DFT results

Calculations on ZrTaNbMoS8 (Cm, monoclinic) ((1,1) superlattice) with LDA yield a DOS within ~0.4 eV of E_F of 0.550 states/eV per atom.
With rVV10, we obtain for a neutral tantalum-on-molybdenum antisite (site 3 of 3) in TaMo3S7Te (P3m1, trigonal) (36-atom simulation cell) a DOS within ~0.4 eV of E_F of 0.371 states/eV per atom.
With HSE06, we obtain for Pd2AlSi (P2_1/c, monoclinic) a DOS within ~0.4 eV of E_F of 0.185 states/eV per atom.
Calculations on NbPt3S8 (C2/m, monoclinic) with r2SCAN+rVV10 yield a DOS within ~0.4 eV of E_F of 0.250 states/eV per atom.
With PBEsol, we obtain for TiAl2 (I41/amd) (+0.75% biaxial strain in the (001) plane) a DOS within ~0.4 eV of E_F of 0.460 states/eV per atom, an elastic strain energy of 1.159 meV per atom and a mean in-plane stress (negative in compression) of 1.761 GPa.
Calculations on a substitutional arsenic impurity at the phosphorus site (next to 3 Mo and 3 Ta) in ordered Ta0.5Nb0.5Mo2P3 (P-6m2, hexagonal) (on 1 of 18 sublattice sites) with PBEsol yield a DOS within ~0.4 eV of E_F of 0.434 states/eV per atom.
With PBEsol, we obtain for a neutral Au vacancy (site 4 of 4) in Pd2Au8Al (P-1) (33-atom cell) a DOS within ~0.4 eV of E_F of 0.368 states/eV per atom.
With PBEsol, we obtain for Cr2VNb2N5 (P1) (remark: doubtful) a DOS within ~0.4 eV of E_F of 0.524 states/eV per atom, a spin polarization near the Fermi level of 3.55 % and a highest spin magnetic moment among all atomic sites of 1.974 μ_B.
With r2SCAN, we obtain for a substitutional hafnium impurity at the barium site in Ba2Nb5O9 (P4/mmm, tetragonal) (on 1 of 4 sublattice sites) a DOS within ~0.4 eV of E_F of 0.252 states/eV per atom.
Calculations on BaRhIrSn2 (I-4m2, tetragonal) with r2SCAN+D3(BJ)-ATM yield a DOS within ~0.4 eV of E_F of 0.415 states/eV per atom.
Calculations on a neutral vacancy on the tin sublattice (site 3 of 6) in ordered Sn0.6Ge0.3Si0.1 (Cm, monoclinic) (30-atom simulation cell) with SCAN+rVV10 yield a DOS within ~0.4 eV of E_F of 0.263 states/eV per atom.
Calculations on Ti3CrN4 (Pm-3m) with WC yield a DOS within ~0.4 eV of E_F of 0.419 states/eV per atom, a spin polarization near the Fermi level of -1.03 % and a highest spin magnetic moment among all atomic sites of 2.151 μ_B.
With rVV10, we obtain for HfZrSn2Se8 (P-1) a DOS within ~0.4 eV of E_F of 0.375 states/eV per atom, a shear modulus (VRH average) of 15.22 GPa, a Young's modulus (Voigt–Reuss–Hill average) of 39.86 GPa, an ω_max(Γ) of the simulation cell of 219.2 1/cm, an alloy formation enthalpy from the C2/m parent compounds ZrSnSe4 and HfSnSe4 of 0.129 meV per atom and a Poisson's ratio ν_H in the Hill approximation of 0.309.
With r2SCAN, we obtain for Ba2MgAl3Ge4 (C222, orthorhombic) a DOS within ~0.4 eV of E_F of 0.261 states/eV per atom.
Calculations on Ca6AgAuIn4 (I4/mmm, tetragonal) with vdW-DF3-opt2 yield a DOS within ~0.4 eV of E_F of 0.537 states/eV per atom.
Calculations on a substitutional niobium impurity at the calcium site in infinite-layer CaCuO2 (on 1 of 8 sublattice sites) with HSE06 (remark: doubtful: this method may have relaxed the cell to another structure than the given one) yield a DOS within ~0.4 eV of E_F of 0.110 states/eV per atom.